First-principles data

Calculations on MoMn₂C (Cmcm, no. 63) with r²SCAN yield a unit cell volume of 177.4 Å³, a number of formula units Z of 4 and a volume per atom of 11.09 Å³.

With PBEsol, we obtain for Sc₃Fe₂Co₆Ni (R-3m, no. 166) a unit cell volume (hexagonal axes, Z = 3) of 458.8 Å³.

With r²SCAN, we obtain for Sr₅Ti₃Si₁₆N₂₈ (P-43m, no. 215) a unit cell volume (52 atoms) of 578.2 Å³ and a volume per atom of 11.12 Å³.

With MACE-MPA-0 (machine-learned potential), we obtain for SnCd₅Se₃TeS₂ (Cm, no. 8) a unit cell volume (24 atoms) of 585.8 Å³.

Calculations on TaWC₂ (R-3m, no. 166) with PET-OMat-S (machine-learned potential) yield a unit cell volume (hexagonal axes) of 130.1 Å³ and a number of atoms in the cell of 12.

With r²SCAN, we obtain for CaZn₂AsN (Cmcm, no. 63) a unit cell volume (Z = 4) of 329.2 Å³.

Calculations on B2 ZnTi (Pm-3m) with PBEsol yield a unit cell volume (Z = 1) of 29.84 Å³.

With r2SCAN+D3, we obtain for cotunnite-type lead bromide (Pnma, no. 62) a unit cell volume of 366.2 Å³, a number of atoms in the cell of 12 and a volume per atom of 30.52 Å³.

Calculations on TiTaNi₂Al₄ (Pmm2, no. 25) with r²SCAN yield a unit cell volume (Z = 1) of 114.3 Å³ and a volume per atom of 14.28 Å³.

Calculations on CsSnP₃ (R-3m, no. 166) with vdW-DF-cx yield a unit cell volume (hexagonal axes, 30 atoms) of 917.7 Å³ and a volume per atom of 30.59 Å³.

With r²SCAN, we obtain for zinc germanate (I-42d, no. 122) a unit cell volume (Z = 4) of 338.9 Å³.

Calculations on titanium dioxide (I4/mmm, no. 139) with PBEsol yield a unit cell volume (24 atoms) of 597.9 Å³.

Calculations on Na₂Al₂SeS₃ (C2, no. 5) with PBEsol+D3 yield a unit cell volume of 350.7 Å³ and a number of formula units Z of 2.

Calculations on YNi₂Ge₃ (I4/mmm, no. 139) with r²SCAN yield a unit cell volume (Z = 4) of 392.2 Å³ and a volume per atom of 16.34 Å³.

Calculations on La₂MnTiS₆ (Fm-3m, no. 225) with PBEsol yield a unit cell volume of 774.9 Å³ and a number of formula units Z of 4.

With LDA, we obtain for ordered Ta₀.₅Nb₀.₅C (P-6m2, no. 187) a unit cell volume of 44.53 Å³, a number of atoms in the cell of 4 and a volume per atom of 11.13 Å³.